| Crystal | Symmetry | Case | Method | Remark | Result |
|---|---|---|---|---|---|
| Sc3Au2Al3 | P-62m, No. 189 | - | r²SCAN | - | interband contribution to ε_2 at 0.5 eV 61; interband contribution to ε_2 at 0.75 eV 59; interband contribution to ε_2 at 1 eV 53; interband contribution to ε_2 at 1.25 eV 34; interband contribution to ε_2 at 1.5 eV 26; interband contribution to ε_2 at 2 eV 19 |
| hafnium diarsenide (HfAs2) | I4/mcm, No. 140 | - | r²SCAN | - | bandgap calculated with spin–orbit coupling (SOC) 0.00 eV |
| Mn4FePtNi4 | P4mm, No. 99 | +1.6% biaxial strain in the (001) plane | HISS | - | magnetic moment per atom 2.36 μB/atom |
| C5H8ClN3 | C2/m, No. 12 | - | r2SCAN+rVV10 shifted to the HSE06 gap | - | direct absorption edge (α = 1 μm⁻¹) 3.84 eV; theoretical optical absorption onset relative to E_g 0.12 eV; direct absorption edge (α = 10 μm⁻¹) 3.87 eV; absorption coefficient at 589 nm from direct transitions 0.00 per μm; ideal solar cell efficiency for a 0.5 μm thick absorber with direct absorption only 0.2 % |
| TiNb2Si2 | P4/mbm, No. 127 | - | r²SCAN | - | N(E) within ~0.4 eV of E_F 0.340 states/eV per atom |
| Na4TlI5(010) surface | Immm, No. 71 | 6.6 Å film | HSE | - | theoretical E_g^dir 4.563 eV |
| ScMnSi | - | (100) surface slab, about 8 Å thick (on the ordered crystal's own axes), with Cr for the outermost Mn | SOGGA | - | N(E) within ~0.2 eV of E_F 0.856 states/eV per atom; spin polarization near E_F 7.43 %; largest atomic spin magnetic moment 2.486 μ_B |
| Pd5Ga2Al | Pbam | - | r²SCAN | - | main component V_zz of the EFG tensor at Ga 3.20 ×10²¹ V/m²; (V_xx − V_yy)/V_zz at the Ga site 0.32; Ga NQCC (absolute value) 13.2 MHz; Ga NQR frequency ν_NQR (highest line) 6.72 MHz; main component V_zz of the EFG tensor at Al 1.89 ×10²¹ V/m²; (V_xx − V_yy)/V_zz at the Al site 0.89 |
| boyleite (ZnSO4·4H2O) | - | - | r2SCAN+rVV10 | - | hull distance 0.0 meV per atom; E_coh 3.84 eV atom⁻¹; calculated density 2.55 g cm⁻³ |
| Sc2BiSb5S12 | P1, No. 1 | - | r²SCAN | - | average nearest-neighbor distance around Sb (CN = 6) 2.876 Å |
| Ag3In5 | P63/mcm, No. 193 | - | r²SCAN | - | width of the hyperbolic frequency range 0.00 eV; mean interband ε″ (800–2500 nm) 82 |
| YAgSeS | P21, No. 4 | - | r²SCAN | - | index of refraction (polarization at polar angle 86° from z, azimuth 0° from x) 2.637; index of refraction (polarization at polar angle 4° from z, azimuth 180° from x) 2.758; refractive index for light polarized along the b axis 2.766 |
| Sc3RuZn2 | Cmmm, No. 65 | - | r²SCAN | - | Zn NQCC (absolute value) 1.20 MHz; Zn NQR frequency ν_NQR (highest line) 0.336 MHz |
| SiP4Se7 | P-3m1, No. 164 | - | rVV10 | - | formation energy per atom 0.08 eV atom⁻¹ |
| Ca2SbAt | R-3m, No. 166 | - | r2SCAN+rVV10 | - | electron effective mass m_n* (density of states) 1.1 m₀; electron effective density of states (Nc) at 300 K 2.8e+19 per cm³; energy of the next conduction band above the lowest one 0.87 eV; effective mass of a hole (m*_h) 1.2 m₀; density-of-states mass m_d* for holes 1.7 m₀; effective density of states at the valence band edge at 300 K 5.8e+19 per cm³ |
| MgIn2SnO6 | R3, No. 146 | - | r²SCAN | signs depend on the cell's orientation | piezo coefficient d11 -0.6 pC/N; piezo coefficient d14 1.7 pC/N; piezo coefficient d15 -0.6 pC/N; piezo coefficient d22 0.4 pC/N; piezo coefficient d31 0.2 pC/N; piezo coefficient d33 -3.9 pC/N |
| Cs2Hg(CO3)2 | C2/m, No. 12 | - | r²SCAN | - | hull distance 13 meV per atom; E_coh 4.60 eV atom⁻¹; calculated density 4.78 g cm⁻³; formation energy E_f calculated with spin–orbit coupling (SOC) -1.493 eV atom⁻¹ |
| Y3Ru3Ga8 | Immm, No. 71 | - | r²SCAN | - | L* (CIELAB colour) 75; CIELAB a* 4; color parameter b* 1; CIELAB chroma C* 4 |
| YSc5Ni2 | Cmcm, No. 63 | - | r²SCAN | - | nearest-neighbour bond length d(Sc–Ni) 2.47 Å; nearest-neighbour bond length d(Y–Ni) 3.08 Å |
| CoU2S5 | C2/c, No. 15 | - | r²SCAN | - | Co spin moment magnitude (with SOC) 1.19 μ_B; U spin moment magnitude (with SOC) 1.74 μ_B; net spin moment μ_S from a spin-orbit calculation 4.80 μB per formula unit |
| K2ThSeS2 | C2/m, No. 12 | - | r2SCAN+rVV10 | - | hull distance 6 meV per atom; E_coh 4.78 eV atom⁻¹; calculated density 4.20 g cm⁻³; formation energy E_f calculated with spin–orbit coupling (SOC) -1.935 eV atom⁻¹ |
| BaNp2S4 | Cmcm, No. 63 | 237Np Mössbauer spectrum | r2SCAN+rVV10 | - | Np isomer shift relative to NpAl2 21 mm/s |
| NaAsTe2(001) surface | C2, No. 5 | - | r2SCAN+rVV10 | - | surface energy σ 0.28 J/m² |
| MgFePt6 | P4/mmm | - | r2SCAN+SOC | - | theoretical maximum energy product 43 kJ/m³; spin-only saturation magnetization μ₀M_s 0.47 T |
| Ca2NiAl3 | P63/mmc, No. 194 | - | r²SCAN | - | incompressibility 69 GPa |
| Na2AlVF7 | Imma, No. 74 | - | r2SCAN+U shifted to the HSE06 gap | - | direct absorption edge (α = 1 μm⁻¹) 5.16 eV; theoretical optical absorption onset relative to E_g 1.70 eV; direct absorption edge (α = 10 μm⁻¹) 9.30 eV; absorption coefficient at 589 nm from direct transitions 0.00 per μm; ideal solar cell efficiency for a 0.5 μm thick absorber with direct absorption only 0.1 % |
| LaMg2Ru | Cmcm, No. 63 | - | r²SCAN | - | reflectance (λ = 450 nm) 52 %; reflectance (λ = 550 nm) 58 %; reflectance (λ = 633 nm) 59 %; reflectance (λ = 650 nm) 59 % |
| Mn5Ge3 | P63/mcm | (11-22) surface | r²SCAN | - | work function Φ 4.27 eV |
| TlGaUBr6 | P-31c, No. 163 | - | r2SCAN+U shifted to the HSE06 gap | - | n(0) 1.93; high-frequency dielectric constant 3.72; refractive index n (λ = 589 nm) 2.01; optical anisotropy Δn in the long-wavelength limit 0.061; Δn(589 nm) 0.082; direct absorption edge (α = 1 μm⁻¹) 2.60 eV |
| cubic SiGe (110) deposited on tetragonal CuAlSe2 (110) | - | - | r2SCAN+rVV10 | - | W_sep 1.74 J/m²; shortest cross-interface distance d_min 2.31 Å |
| AgZnGaS3 | Cm, No. 8 | at 600 K | r²SCAN | - | lattice thermal conductivity κ_L of an individual 100 nm crystallite along the a axis 0.76 W/m·K; b-axis lattice thermal conductivity of a single 100 nm grain 1.3 W/m·K; intragrain lattice thermal conductivity along c for a grain size of 100 nm 0.70 W/m·K |
| Ba2Au3SnGe4 | P-4m2, No. 115 | - | r²SCAN | - | barium 5d density of states at the Fermi energy per eV per barium atom 0.28; gold 5d density of states at the Fermi energy per eV per gold atom 0.11; tin 5s density of states at the Fermi energy per eV per tin atom 0.069; tin 5p density of states at the Fermi energy per eV per tin atom 0.22; germanium 4s density of states at the Fermi energy per eV per germanium atom 0.042; germanium 4p density of states at the Fermi energy per eV per germanium atom 0.42 |